DFT results

crystal, symmetry, functional, remark, result
BaBi2F12, P1, r2SCAN+rVV10, without LO-TO splitting, highest zone-center phonon frequency 603 cm-1
Sc₂HfPt₉, P4/mmm, DFT-r2SCAN, -, mean Bader basin volume (Sc) 9.1 Å³; mean Bader basin volume (Hf) 11.2 Å³; mean Bader basin volume (Pt) 17.8 Å³
(021)-oriented NdCrB₄ surface, Cmmm, DFT-r2SCAN, -, work function 3.83 eV
CuGeO3, C2/m, r2SCAN+U+rVV10, -, "electrons per atom (filled shells, O 2p) 5.0; band centre from the valence band top (filled shells, O 2p) -3.02 eV"
K2TiSeS2, Cmcm, r2SCAN+rVV10, -, energy above hull 0.0 meV/atom; cohesive energy 4.17 eV/atom; density 2.79 g/cm³
ScN(100) [Fm3̄m] on KNdTe₂(101̄4) [R3̄m], -, r2SCAN+rVV10, -, work of separation 0.58 J/m²; shortest distance across 2.62 Å; interface dipole -0.79 eV
Sc2HfAl6, P6/mmm, DFT-r2SCAN, -, field gradient Vzz (Sc) -3.39 ×10²¹ V/m²; field gradient's asymmetry (Sc) 0.00; quadrupole coupling size (Sc) 18.1 MHz; highest NQR line (Sc) 3.87 MHz; field gradient Vzz (Hf) -23.0 ×10²¹ V/m²; field gradient's asymmetry (Hf) 0.00
Np₂OBr₈, Immm, r2SCAN+rVV10, -, magnetisation 0.12 T